Simulation summary

Ir<sub>2</sub>SrO<sub>6</sub> [P-31m], under uniaxial strain of +0.75% in the [0001] direction by r2SCAN => magnetization M 0.23 μB/atom
Ca(VO)<sub>2</sub>(PO<sub>4</sub>)<sub>2</sub>·4H<sub>2</sub>O [P1] by r2SCAN+U => Curie point 1.1 K, T<sub>ord</sub> (mean field) 3.4 K, Weiss constant θ 3.4 K, energy width of the spin-wave spectrum 5.9 meV, magnon stiffness 1.8 meV Å², exchange stiffness coefficient 0.01 pJ/m
P-31m InSiTe<sub>3</sub>(0001)/Fd-3m Ge(111) heterojunction by r2SCAN+rVV10 with HSE06 band edges => valence-band edge of the film above that of the substrate -0.695 eV, conduction-band edge of the film above that of the substrate -0.493 eV
Ca5AgZn4 [P4/mmm] by r2SCAN => elastic stiffness C11 56.5 GPa, elastic stiffness C12 29.0 GPa, elastic stiffness C13 27.0 GPa, elastic stiffness C33 57.1 GPa, elastic stiffness C44 27.9 GPa, elastic stiffness C66 31.7 GPa
As<sub>25</sub>Ge<sub>11</sub>Ga<sub>5</sub>Te<sub>59</sub> glass by r2SCAN with HSE06's shift (remark: a learned potential made the glass) => n at 1550 nm 4.252
WBa<sub>2</sub>O<sub>5</sub> [Pnma], electrons by r2SCAN + spin-orbit coupling => Seebeck coefficient (1e+18 cm⁻³ doping, 600 K) -720 μV/K, Seebeck coefficient (1e+19 cm⁻³ doping, 600 K) -521 μV/K, Seebeck coefficient (1e+20 cm⁻³ doping, 600 K) -322 μV/K, Seebeck coefficient (1e+21 cm⁻³ doping, 600 K) -117 μV/K
Sr<sub>5</sub>N<sub>2</sub>Se<sub>2</sub> [C2/m], for T = 300 K by r2SCAN+rVV10 => lattice thermal conductivity κ<sub>L</sub> of an individual 100 nm crystallite along the a axis 1.4 W/(m·K), lattice thermal conductivity along the b axis within a single 100 nm grain 1.8 W/(m·K), κ<sub>L</sub> along c in a single 100 nm grain 1.4 W/(m·K)
Fe<sub>2</sub>Sr<sub>3</sub>GeO<sub>9</sub> [P-3m1] by r2SCAN+U => bulk modulus B<sub>0</sub> 161 GPa
Sn<sub>3</sub>MnCs<sub>2</sub>O<sub>8</sub> [R3m] by r2SCAN+U => density-of-states mass of conduction electrons 0.40 mₑ, electron effective density of states (Nc) at 300 K 6.3e+18 per cm³, splitting between the lowest CB and the next like-spin CB 1.75 eV, hole effective mass 2.9 mₑ, density of states effective mass of holes 7.4 mₑ, valence band effective density of states N<sub>v</sub> at 300 K 5.1e+20 per cm³
Sr2Ca6Ni [Fm-3m] by r2SCAN => formation enthalpy -0.01 eV per atom
a-Sc<sub>0.7</sub>Er<sub>0.3</sub>O<sub>1.5</sub> deposited on 4H-SiC by r2SCAN (remark: a learned potential made the glass) => density of the insulating layer 5.28 g/cm3, electronic dielectric constant of the gate insulator 3.99
Pa<sub>3</sub>Ge<sub>2</sub> [P4/mbm] by r2SCAN => volume per atom 22.8 Å3/atom
cubic BiAuCa, electrons by r2SCAN + spin-orbit coupling (remark: The undoped crystal's own electrons and holes change the coefficient by 10 μV/K or more up to 10²⁰ per cm³ at 300 K, up to 10²⁰ at 600 K and up to 10²¹ at 900 K, and the second set's often at heavier doping and lower temperature too. Those values hang on the overlap, and on giving electrons and holes the same relaxation time. r2SCAN can close a real gap. HSE06 gives these bands no gap) => peak thermoelectric power factor per relaxation time at 300 K 7.5 ×10¹⁰ W/(m K² s), peak thermoelectric power factor per relaxation time at 600 K 22 ×10¹⁰ W/(m K² s), peak thermoelectric power factor per relaxation time at 900 K 44 ×10¹⁰ W/(m K² s)
La3NS3 [Pnma], at 300 K by r2SCAN => lattice thermal conductivity κ<sub>L</sub> of an individual 100 nm crystallite along the a axis 0.97 W/(m·K), lattice thermal conductivity along the b axis within a single 100 nm grain 2.9 W/(m·K), κ<sub>L</sub> along c in a single 100 nm grain 1.0 W/(m·K)
tetragonal LaAc(AsO₄)₂ [I4̄m2] by r2SCAN + spin-orbit coupling => spin-orbit-induced spin splitting in the valence band 0.00 meV, conduction-band spin splitting 0.00 meV
NbTaZrN [P4mm], 1:1 superlattice by PET-OMat-S (machine-learned potential) => G<sub>VRH</sub> 64.96 GPa, Young's modulus (Voigt–Reuss–Hill average) 174.7 GPa, highest Γ-point phonon frequency of the simulation cell 533.0 cm⁻¹, ν<sub>VRH</sub> 0.345, polycrystalline longitudinal elastic wave velocity v<sub>l</sub> 5.206 km/s, polycrystalline shear wave velocity 2.533 km/s